YIr2/H-terminated diamond(100); r2SCAN; interfacial energy 1.96 J m⁻²
CoSi/InGaP2(001); r2SCAN; interfacial energy 1.70 J m⁻²
HfPd3 on ZnS(001); r2SCAN; interfacial energy 1.02 J m⁻²
La4Rh3/GaAs(100); r2SCAN; interfacial energy -1.21 J m⁻²